Q: What does r2SCAN, against HSE06's band edges give for Cu-site Ni (NiCu) in Cs1 Cu1 S3 Sn1 (space group No. 124)?
A: The defect's donor level, below the conduction-band bottom is 1.62 eV, the defect's acceptor level, above the valence-band top is 2.28 eV, the defect's deepest level, from the nearer band edge is 1.01 eV, the peak energy of the acceptor's emission is 1.28 eV and the defect's classical barrier to capture is 1.22 eV.